First-principles data

Formula & Symmetry & Case & Theory & Remark & Surface energy γ [J/m2] \\
\hline
PtPd2Cu & Cmcm & (110) surface, 10.8 Å film & HSE12s & doubtful: it includes the strain energy of another functional's geometry & 1.8 \\
Ti$_{5}$CuGa$_{3}$ & P6$_{3}$/mcm & (0001) surface & r2SCAN & - & 1.9 \\
ScHfRe$_{3}$Al & R3m & (01$\bar{1}$2) surface & r2SCAN & - & 2.6 \\
Nb$_{2}$Rh$_{5}$Pt$_{5}$ & C2/m & (100) surface, 5.2 Å film & PET-MAD-S 1.6 (machine-learned potential) & - & 2.4 \\
Sc$_{4}$Mg$_{3}$Cu & Im$\bar{3}$m & (110) surface & r2SCAN & - & 1.1 \\
La3AgN & Pnma & (101) surface & r2SCAN & - & 0.8 \\
Sr$_{5}$Sn$_{2}$ & C2/c & (001) surface, 8.4 Å film & PBEsol & - & 0.6 \\
Pb$_{3}$(AsO$_{4}$)$_{2}$ & R$\bar{3}$m & (11$\bar{2}$0) surface & r2SCAN & perhaps lowered by a distortion & 0.3 \\